Calculated properties

When strontium zinc nickel oxide (SrZnNiO3) [P21/m] is calculated with r2SCAN+U, the unit cell volume is 153.5 Å³, the number of formula units Z is 2 and the volume per atom is 12.79 Å³.
When In2BiSb [I-42d] is calculated with r2SCAN+rVV10, the unit cell volume (16 atoms) is 579.4 Å³ and the volume per atom is 36.21 Å³.
When the Cu-Al compound CuAl3 [P4/mmm] is calculated with SevenNet-l3i5 (machine-learned potential), the unit cell volume is 59.96 Å³, the number of atoms in the cell is 4 and the volume per atom is 14.99 Å³.
We ran r²SCAN on neodymium chromium germanide (NdCrGe3) [P63/mmc] and found that its unit cell volume is 192.7 Å³ and its number of atoms in the cell is 10.